When BaLa2Sb4 (R-3m) is calculated with r2SCAN, the total spin moment is 0.00 μB per formula unit.
When orthorhombic perovskite MgTiO₃ is calculated with r2SCAN, the magnetic moment per formula unit is 0.00 μB.
When Ba₂CuSi₂O₇ (P-42₁m) is calculated with r2SCAN (remark: other calculations of this phase find no net moment), the total spin moment is 1.00 μB/formula unit.
We ran r2SCAN on K₃Lu₂Zn₅Ge₅ (P-6m2) and found that its magnetic moment is 0.00 μB per formula unit.
We ran LDA on CaMn₂P₂ (I4/mmm) (remark: other calculations of this phase find no net moment) and found that its total magnetic moment is 1.72 μB/formula unit.
When Mg₃NiO₄ (Pm-3m) is calculated with PBEsol (remark: not the ground state; doubtful), the magnetic moment per formula unit is 0.36 μB.
When YNiO3 (R-3) is calculated with r2SCAN+U, the net moment is 1.0 μB/formula unit.
We ran r2SCAN on Ti3NbN4 (Pm-3m) and found that its total magnetic moment is 0.00 μB per formula unit.